First-principles data

According to r2SCAN meta-GGA, CaMg4Rh2 in P42/mnm has an energy above the ground-state hull of 83 meV atom⁻¹, an E_coh of 3.15 eV/atom, a density of states at the Fermi level of 0.34 per eV per atom, a bare Sommerfeld coefficient of 5.67 mJ/(mol K²) and a calculated density of 4.05 g/cm3.

According to r2SCAN meta-GGA, Ti2Fe3Ga in P63/mmc has an energy above the ground-state hull of 0.0 meV atom⁻¹, an E_coh of 4.68 eV/atom, a density of states at the Fermi level of 0.48 per eV per atom, a bare Sommerfeld coefficient of 6.72 mJ/(mol K²) and a calculated density of 6.84 g/cm3.

At the r2SCAN meta-GGA level, K2Os3O5Cl7 in C2/c, No. 15 shows an energy above the ground-state hull of 0.0 meV atom⁻¹, an E_coh of 4.14 eV/atom, a density of states at the Fermi level of 0.09 per eV per atom, a bare Sommerfeld coefficient of 3.7 mJ/(mol K²), a calculated density of 4.64 g/cm3 and a formation enthalpy with spin-orbit coupling of -1.248 eV/atom.

At the r2SCAN meta-GGA level, Pt7ZnGe2Bi2 in I4/mmm, No. 139 shows an energy above the ground-state hull of 89 meV atom⁻¹, an E_coh of 4.79 eV/atom, a density of states at the Fermi level of 0.49 per eV per atom, a bare Sommerfeld coefficient of 13.8 mJ/(mol K²), a calculated density of 14.16 g/cm3 and a formation enthalpy with spin-orbit coupling of -0.272 eV/atom.

At the r2SCAN meta-GGA level, LaMgCu17 in R3m shows an energy above the ground-state hull of 50 meV atom⁻¹, an E_coh of 3.81 eV/atom, a density of states at the Fermi level of 0.31 per eV per atom, a bare Sommerfeld coefficient of 14.1 mJ/(mol K²) and a calculated density of 8.10 g/cm3.

According to r2SCAN meta-GGA, FeAgZn6 in P4/mmm has an energy above the ground-state hull of 36 meV atom⁻¹, an E_coh of 2.04 eV/atom, a density of states at the Fermi level of 0.35 per eV per atom, a bare Sommerfeld coefficient of 6.56 mJ/(mol K²) and a calculated density of 8.26 g/cm3.

At the r2SCAN meta-GGA level, Ba2Rh3PdSn4 in P-4m2, No. 115 shows an energy above the ground-state hull of 31 meV atom⁻¹, an E_coh of 4.41 eV/atom, a density of states at the Fermi level of 0.71 per eV per atom, a bare Sommerfeld coefficient of 16.7 mJ/(mol K²), a calculated density of 8.17 g/cm3 and a formation enthalpy with spin-orbit coupling of -0.652 eV/atom.

According to r2SCAN meta-GGA, SrEuCd2Pb2 in P3m1 has an energy above the ground-state hull of 2 meV atom⁻¹, an E_coh of 2.52 eV/atom, a density of states at the Fermi level of 0.11 per eV per atom, a bare Sommerfeld coefficient of 1.56 mJ/(mol K²), a calculated density of 8.16 g/cm3 and a formation enthalpy with spin-orbit coupling of -0.578 eV/atom.

At the r2SCAN meta-GGA level, HfNi5P2 in Immm, No. 71 shows an energy above the ground-state hull of 52 meV atom⁻¹, an E_coh of 5.20 eV/atom, a density of states at the Fermi level of 0.70 per eV per atom, a bare Sommerfeld coefficient of 13.20 mJ/(mol K²), a calculated density of 9.21 g/cm3 and a formation enthalpy with spin-orbit coupling of -0.648 eV/atom.

At the r2SCAN meta-GGA level, Nb2MnSi3 in P63/mmc shows an energy above the ground-state hull of 58 meV atom⁻¹, an E_coh of 5.53 eV/atom, a density of states at the Fermi level of 0.34 per eV per atom, a bare Sommerfeld coefficient of 4.74 mJ/(mol K²) and a calculated density of 6.72 g/cm3.

According to r2SCAN meta-GGA, Y2Ni2Pt5Ga in P4/mbm, No. 127 has an energy above the ground-state hull of 30 meV atom⁻¹, an E_coh of 5.75 eV/atom, a density of states at the Fermi level of 0.60 per eV per atom, a bare Sommerfeld coefficient of 14.1 mJ/(mol K²), a calculated density of 13.64 g/cm3 and a formation enthalpy with spin-orbit coupling of -0.849 eV/atom.

According to r2SCAN meta-GGA, CaRh4In3 in P4/mmm, No. 123 has an energy above the ground-state hull of 0.0 meV atom⁻¹, an E_coh of 4.43 eV/atom, a density of states at the Fermi level of 0.17 per eV per atom, a bare Sommerfeld coefficient of 3.20 mJ/(mol K²) and a calculated density of 9.72 g/cm3.

According to r2SCAN+rVV10, Y5IrTe4 in I4/mmm, No. 139 has an energy above the ground-state hull of 94 meV atom⁻¹, an E_coh of 5.34 eV/atom, a density of states at the Fermi level of 0.51 per eV per atom, a bare Sommerfeld coefficient of 12.1 mJ/(mol K²), a calculated density of 6.81 g/cm3 and a formation enthalpy with spin-orbit coupling of -1.393 eV/atom.

At the r2SCAN meta-GGA level, Sc4PtAgAu2 in R-3m, No. 166 shows an energy above the ground-state hull of 5 meV atom⁻¹, an E_coh of 4.78 eV/atom, a density of states at the Fermi level of 0.62 per eV per atom, a bare Sommerfeld coefficient of 11.60 mJ/(mol K²), a calculated density of 9.54 g/cm3 and a formation enthalpy with spin-orbit coupling of -0.855 eV/atom.

At the r2SCAN+rVV10 level, La4P2Te in R-3m, No. 166 shows an energy above the ground-state hull of 53 meV atom⁻¹, an E_coh of 5.36 eV/atom, a density of states at the Fermi level of 0.46 per eV per atom, a bare Sommerfeld coefficient of 7.63 mJ/(mol K²), a calculated density of 5.54 g/cm3 and a formation enthalpy with spin-orbit coupling of -1.576 eV/atom.

According to r2SCAN meta-GGA, Ba2ZnIn4Ge3 in P-4m2, No. 115 has an energy above the ground-state hull of 76 meV atom⁻¹, an E_coh of 3.06 eV/atom, a density of states at the Fermi level of 0.29 per eV per atom, a bare Sommerfeld coefficient of 6.9 mJ/(mol K²) and a calculated density of 6.32 g/cm3.

According to r2SCAN meta-GGA, ZrAgZn in P-6m2 has an energy above the ground-state hull of 51 meV atom⁻¹, an E_coh of 3.52 eV/atom, a density of states at the Fermi level of 0.58 per eV per atom, a bare Sommerfeld coefficient of 4.11 mJ/(mol K²) and a calculated density of 8.27 g/cm3.

At the r2SCAN meta-GGA level, BaSr2CaAu in P4/mmm shows an energy above the ground-state hull of 27 meV atom⁻¹, an E_coh of 2.58 eV/atom, a density of states at the Fermi level of 0.88 per eV per atom, a bare Sommerfeld coefficient of 10.40 mJ/(mol K²), a calculated density of 3.96 g/cm3 and a formation enthalpy with spin-orbit coupling of -0.358 eV/atom.

According to r2SCAN meta-GGA, Zr2Au3Zn5 in Cmc21 has an energy above the ground-state hull of 28 meV atom⁻¹, an E_coh of 3.27 eV/atom, a density of states at the Fermi level of 0.41 per eV per atom, a bare Sommerfeld coefficient of 9.8 mJ/(mol K²), a calculated density of 10.69 g/cm3 and a formation enthalpy with spin-orbit coupling of -0.391 eV/atom.

At the r2SCAN meta-GGA level, Sc3HfZr2 in Pmmn, No. 59 shows an energy above the ground-state hull of 82 meV atom⁻¹, an E_coh of 4.90 eV/atom, a density of states at the Fermi level of 1.24 per eV per atom, a bare Sommerfeld coefficient of 17.52 mJ/(mol K²), a calculated density of 5.76 g/cm3 and a formation enthalpy with spin-orbit coupling of 0.064 eV/atom.

According to r2SCAN meta-GGA, EuCuOSe in P4/nmm, No. 129 has an energy above the ground-state hull of 0.0 meV atom⁻¹, an E_coh of 4.71 eV/atom, a density of states at the Fermi level of 0.89 per eV per atom, a bare Sommerfeld coefficient of 8.44 mJ/(mol K²) and a calculated density of 7.34 g/cm3.

According to r2SCAN meta-GGA, TaCo in P63/mmc has an energy above the ground-state hull of 95 meV atom⁻¹, an E_coh of 6.45 eV/atom, a density of states at the Fermi level of 0.82 per eV per atom, a bare Sommerfeld coefficient of 3.86 mJ/(mol K²), a calculated density of 14.34 g/cm3 and a formation enthalpy with spin-orbit coupling of -0.120 eV/atom.

At the r2SCAN meta-GGA level, ErCu2Ge2 in I4/mmm, No. 139 shows an energy above the ground-state hull of 0.0 meV atom⁻¹, a density of states at the Fermi level of 0.20 per eV per atom, a bare Sommerfeld coefficient of 2.35 mJ/(mol K²) and a calculated density of 8.91 g/cm3.

At the r2SCAN meta-GGA level, Ba4YBi3O12 in Im-3m, No. 229 shows an energy above the ground-state hull of 48 meV atom⁻¹, an E_coh of 4.95 eV/atom, a density of states at the Fermi level of 0.19 per eV per atom, a bare Sommerfeld coefficient of 9.0 mJ/(mol K²), a calculated density of 7.40 g/cm3 and a formation enthalpy with spin-orbit coupling of -2.214 eV/atom.

At the r2SCAN meta-GGA level, WRh3Zn2 in P4/mmm, No. 123 shows an energy above the ground-state hull of 37 meV atom⁻¹, an E_coh of 4.90 eV/atom, a density of states at the Fermi level of 0.55 per eV per atom, a bare Sommerfeld coefficient of 7.74 mJ/(mol K²), a calculated density of 12.55 g/cm3 and a formation enthalpy with spin-orbit coupling of -0.358 eV/atom.

According to r2SCAN meta-GGA, Y3GaC in Imma has an energy above the ground-state hull of 0.0 meV atom⁻¹, an E_coh of 5.17 eV/atom, a density of states at the Fermi level of 0.07 per eV per atom, a bare Sommerfeld coefficient of 0.80 mJ/(mol K²) and a calculated density of 5.09 g/cm3.

According to r2SCAN meta-GGA, ordered Ba3In0.5Al0.5 in I4/mmm, No. 139 has an energy above the ground-state hull of 60 meV atom⁻¹, an E_coh of 2.46 eV/atom, a density of states at the Fermi level of 0.70 per eV per atom, a bare Sommerfeld coefficient of 6.64 mJ/(mol K²) and a calculated density of 3.84 g/cm3.

At the r2SCAN meta-GGA level, FeRh8Pt2 in C2/m, No. 12 shows an energy above the ground-state hull of 40 meV atom⁻¹, an E_coh of 5.47 eV/atom, a density of states at the Fermi level of 1.17 per eV per atom, a bare Sommerfeld coefficient of 30.2 mJ/(mol K²), a calculated density of 13.77 g/cm3 and a formation enthalpy with spin-orbit coupling of -0.059 eV/atom.

At the r2SCAN meta-GGA level, Sr6Al2Bi in Immm shows an energy above the ground-state hull of 90 meV atom⁻¹, an E_coh of 2.60 eV/atom, a density of states at the Fermi level of 0.48 per eV per atom, a bare Sommerfeld coefficient of 10.17 mJ/(mol K²), a calculated density of 3.66 g/cm3 and a formation enthalpy with spin-orbit coupling of -0.347 eV/atom.

According to r2SCAN meta-GGA, ScCmO4 in P4/mmm has an energy above the ground-state hull of 163 meV atom⁻¹, an E_coh of 6.16 eV/atom, a density of states at the Fermi level of 0.31 per eV per atom, a bare Sommerfeld coefficient of 0.89 ×10⁻⁴ k_B/K per atom, a calculated density of 8.43 g/cm3 and a net magnetic moment of 5 μB per formula unit.

At the r2SCAN meta-GGA level, La2Cu2In in P4/mbm, No. 127 shows an energy above the ground-state hull of 7 meV atom⁻¹, an E_coh of 3.98 eV/atom, a density of states at the Fermi level of 0.69 per eV per atom, a bare Sommerfeld coefficient of 8.10 mJ/(mol K²) and a calculated density of 7.11 g/cm3.

At the r2SCAN meta-GGA level, Sr5Ag4Zn in P4/mmm, No. 123 shows an energy above the ground-state hull of 58 meV atom⁻¹, an E_coh of 2.41 eV/atom, a density of states at the Fermi level of 0.82 per eV per atom, a bare Sommerfeld coefficient of 19.2 mJ/(mol K²) and a calculated density of 5.26 g/cm3.